r²SCAN run on BiPt4Sn3Sr2 in P-4m2 finished: convex hull distance ΔE_hull = 32 meV per atom, cohesive energy of the solid = 4.62 eV per atom, electronic density of states at the Fermi level N(EF) = 0.45 per eV per atom, γ_band = 10.7 mJ/(mol K²), volumetric mass density = 10.58 g/cc, energy of formation including the spin-orbit interaction = -0.734 eV per atom
r²SCAN run on AlAuCuMg3Y3 in P-6 finished: convex hull distance ΔE_hull = 9 meV per atom, cohesive energy of the solid = 3.60 eV per atom, electronic density of states at the Fermi level N(EF) = 0.57 per eV per atom, γ_band = 12.15 mJ/(mol K²), volumetric mass density = 5.11 g/cc, energy of formation including the spin-orbit interaction = -0.452 eV per atom
r²SCAN run on PtSn3V12 in Pmmm finished: convex hull distance ΔE_hull = 38 meV per atom, cohesive energy of the solid = 4.68 eV per atom, electronic density of states at the Fermi level N(EF) = 0.98 per eV per atom, γ_band = 37.0 mJ/(mol K²), volumetric mass density = 8.01 g/cc, energy of formation including the spin-orbit interaction = -0.208 eV per atom
r²SCAN run on AgSe5Y6 in C2/m finished: convex hull distance ΔE_hull = 0.0 meV per atom, cohesive energy of the solid = 5.09 eV per atom, electronic density of states at the Fermi level N(EF) = 0.39 per eV per atom, γ_band = 10.9 mJ/(mol K²), volumetric mass density = 5.88 g/cc
r²SCAN+rVV10 run on Sr2Ca4Bi3F2 in I4/mmm finished: convex hull distance ΔE_hull = 78 meV per atom, cohesive energy of the solid = 3.88 eV per atom, electronic density of states at the Fermi level N(EF) = 0.49 per eV per atom, γ_band = 12.6 mJ/(mol K²), volumetric mass density = 5.43 g/cc, energy of formation including the spin-orbit interaction = -1.850 eV per atom
r²SCAN run on Sr8Sn2Ge in C2/m finished: convex hull distance ΔE_hull = 95 meV per atom, cohesive energy of the solid = 2.74 eV per atom, electronic density of states at the Fermi level N(EF) = 0.35 per eV per atom, γ_band = 9.2 mJ/(mol K²), volumetric mass density = 3.86 g/cc, energy of formation including the spin-orbit interaction = -0.493 eV per atom
r²SCAN run on SrPtSbO6 in P312 finished: convex hull distance ΔE_hull = 51 meV per atom, cohesive energy of the solid = 4.60 eV per atom, electronic density of states at the Fermi level N(EF) = 0.56 per eV per atom, γ_band = 11.79 mJ/(mol K²), volumetric mass density = 6.42 g/cc, energy of formation including the spin-orbit interaction = -1.607 eV per atom
r²SCAN+rVV10 run on SrRhBi in Pnma finished: convex hull distance ΔE_hull = 72 meV per atom, cohesive energy of the solid = 4.05 eV per atom, electronic density of states at the Fermi level N(EF) = 0.58 per eV per atom, γ_band = 4.08 mJ/(mol K²), volumetric mass density = 8.93 g/cc, energy of formation including the spin-orbit interaction = -0.585 eV per atom
r²SCAN run on MoRh3Ti4 in I4/mmm finished: convex hull distance ΔE_hull = 0.0 meV per atom, cohesive energy of the solid = 5.82 eV per atom, electronic density of states at the Fermi level N(EF) = 0.55 per eV per atom, γ_band = 10.48 mJ/(mol K²), volumetric mass density = 8.34 g/cc
r²SCAN run on La2MgPd3Sn4 in P-4m2 finished: convex hull distance ΔE_hull = 17 meV per atom, cohesive energy of the solid = 4.30 eV per atom, electronic density of states at the Fermi level N(EF) = 0.39 per eV per atom, γ_band = 9.3 mJ/(mol K²), volumetric mass density = 7.78 g/cc, energy of formation including the spin-orbit interaction = -0.804 eV per atom
r²SCAN run on La5Pb3Zn in P63/mcm finished: convex hull distance ΔE_hull = 38 meV per atom, cohesive energy of the solid = 3.98 eV per atom, electronic density of states at the Fermi level N(EF) = 0.77 per eV per atom, γ_band = 16.20 mJ/(mol K²), volumetric mass density = 7.88 g/cc, energy of formation including the spin-orbit interaction = -0.714 eV per atom
r²SCAN run on Hg3Y in P63/mmc finished: convex hull distance ΔE_hull = 0.0 meV per atom, cohesive energy of the solid = 1.80 eV per atom, electronic density of states at the Fermi level N(EF) = 0.46 per eV per atom, γ_band = 4.40 mJ/(mol K²), volumetric mass density = 12.27 g/cc, energy of formation including the spin-orbit interaction = -0.483 eV per atom